crystalline MoZn/Al2O3 interface, interfacial oxygen 2 nm⁻² by r²SCAN (remark: a learned potential made the glass) -> Φm of the separated electrode 4.807 eV, unrelaxed W_sep 1.769 J/m²
crystalline Mo3Zr/HfO2 interface, interfacial oxygen 7 nm⁻² by r²SCAN (remark: a learned potential made the glass) -> Φm of the separated electrode 4.826 eV, unrelaxed W_sep 2.962 J/m²
largely disordered Al3Zr/HfO2 interface, interfacial oxygen 7 nm⁻² by r²SCAN (remark: a learned potential made the glass) -> Φm of the separated electrode 3.972 eV
largely disordered TlZn/ZrO2 interface, interfacial oxygen 7 nm⁻² by r²SCAN (remark: a learned potential made the glass) -> Φm of the separated electrode 5.128 eV